DFT results

r2SCAN with HSE06's shift gives amorphous Zn63In22Al15 oxide (remark: a learned potential made the glass) a refractive index at a wavelength of 633 nm of 2.000. r2SCAN with HSE06's shift gives amorphous B₅₉N₄₁ (ρ = 2.877 g/cm³) (remark: a learned potential made the glass; this method failed a lab check: refractive index) a refractive index at a wavelength of 633 nm of 2.685. r2SCAN with HSE06's shift gives amorphous Zn₀.₇₈Ga₀.₁₅In₀.₀₇O₁.₁₁ (remark: a learned potential made the glass) a refractive index at a wavelength of 633 nm of 2.045. r2SCAN with HSE06's shift predicts that amorphous Zn70Zr30 oxide (remark: a learned potential made the glass) has a refractive index at a wavelength of 633 nm of 2.063. r2SCAN with HSE06's shift gives amorphous Si₀.₃₈C₀.₃₃N₀.₂₉ (ρ = 2.188 g/cm³) (remark: a learned potential made the glass; this method failed a lab check: refractive index) a refractive index at a wavelength of 633 nm of 2.374. r2SCAN with HSE06's shift predicts that amorphous SnO₂-Ga₂O₃-Al₂O₃-ZnO (17.1 mol% ZnO, 12.8 mol% Ga₂O₃ and 9.1 mol% Al₂O₃, balance SnO₂) (remark: a learned potential made the glass) has a refractive index at a wavelength of 633 nm of 1.994. r2SCAN with HSE06's shift gives amorphous Al₀.₈₉La₀.₁₁O₁.₅ (remark: a learned potential made the glass) a refractive index at a wavelength of 633 nm of 1.731. r2SCAN with HSE06's shift gives amorphous Zn73Al27 oxide (remark: a learned potential made the glass) a refractive index at a wavelength of 633 nm of 1.872. r2SCAN with HSE06's shift gives amorphous Si₀.₇₅C₀.₂₅ (ρ = 2.482 g/cm³) (remark: a learned potential made the glass; this method failed a lab check: refractive index) a refractive index at a wavelength of 633 nm of 3.571. r2SCAN with HSE06's shift predicts that amorphous Zn53Hf17Sn16In14 oxide (remark: a learned potential made the glass) has a refractive index at a wavelength of 633 nm of 2.064. r2SCAN with HSE06's shift gives amorphous Si₀.₅₅N₀.₂₈C₀.₁₂H₀.₀₅ (ρ = 2.424 g/cm³) (remark: a learned potential made the glass; this method failed a lab check: refractive index) a refractive index at a wavelength of 633 nm of 2.836. r2SCAN with HSE06's shift gives amorphous SiO₂/Al₂O₃-doped In₂O₃ (16.5 mol% SiO₂ and 7.3 mol% Al₂O₃) (remark: a learned potential made the glass) a refractive index at a wavelength of 633 nm of 2.041. r2SCAN with HSE06's shift predicts that amorphous Si–H (90 at.% Si and 10 at.% H, ρ = 2.267 g/cm³) (remark: a learned potential made the glass; this method failed a lab check: refractive index) has a refractive index at a wavelength of 633 nm of 4.088. r2SCAN with HSE06's shift gives amorphous Ga₂O₃-doped ZnO (19.8 mol% Ga₂O₃) (remark: a learned potential made the glass) a refractive index at a wavelength of 633 nm of 1.992. r2SCAN with HSE06's shift gives amorphous SiO₂/Ga₂O₃-doped ZnO (16.2 mol% SiO₂ and 8.1 mol% Ga₂O₃) (remark: a learned potential made the glass) a refractive index at a wavelength of 633 nm of 1.865. r2SCAN with HSE06's shift gives amorphous Zn₀.₅₉In₀.₃₃Ga₀.₀₈O₁.₂₀₅ (remark: a learned potential made the glass) a refractive index at a wavelength of 633 nm of 2.114.